Simulation summary

According to PBE+D3(BJ), Br1 F1 N2 Ti2 (#25) has a unit-cell volume (6 atoms) of 88.93 Å³.
At the r²SCAN level, Cu4 La1 Mg1 Sc2 (#166) shows a cell volume (hexagonal axes, Z = 3) of 457.9 Å³.